PET-MAD-S 1.6 (machine-learned potential) predicts that BaAg2ZnSi (space group Imm2) has a formation energy from the elements of -0.17 eV per atom. LAK gives hauerite (MnS2) a formation energy from the elements of -0.78 eV per atom. When MnS2 (Pa-3) is measured, the formation enthalpy is -225.71 kJ/mol (298 K). r2SCAN predicts that Nb3Sb (space group Pm-3n) has a formation energy from the elements of -0.36 eV per atom. SG4 predicts that Ag4InSn3Sb4 (space group Pm, no. 6) has a formation energy from the elements of -0.01 eV per atom. r2SCAN gives Ga11SiO18 (space group Cm, no. 8) a formation energy from the elements of -2.10 eV per atom. HSEsol gives Ba3MgGeAs4 (space group C2, no. 5) a formation energy from the elements of -1.00 eV per atom. PBEsol gives NbV3C4 (space group Pm-3m, no. 221) a formation energy from the elements of -0.49 eV per atom. r2SCAN+U predicts that Na3Cu2FeO6 (space group C2/m, no. 12) has a formation energy from the elements of -1.33 eV per atom. r2SCAN gives Nb6VAu (space group Cmmm) a formation energy from the elements of -0.03 eV per atom. r2SCAN+U predicts that BaTi2(P2O7)2 (space group C2/c, no. 15) has a formation energy from the elements of -2.88 eV per atom. r2SCAN+rVV10 predicts that DySnO3Cl (space group C2/m, no. 12) has a formation energy from the elements of -2.71 eV per atom. PET-OMat-S (machine-learned potential) gives VRu2WN4 (space group P3m1, no. 156) a formation energy from the elements of -0.05 eV per atom. r2SCAN+rVV10 gives C12H4Cl8CrN2 (space group C2/c, no. 15) a formation energy from the elements of -0.15 eV per atom. r2SCAN gives Ca2Pd3Sn5 (space group Cmc21, no. 36) a formation energy from the elements of -0.66 eV per atom. r2SCAN predicts that MgGa2GeN4 (space group Cmc21, no. 36) has a formation energy from the elements of -0.69 eV per atom. rSCAN gives Pd2PtCd2Se8 (space group C2/m, no. 12) (remark: doubtful: it includes the strain energy of another functional's geometry) a formation energy from the elements of -0.36 eV per atom.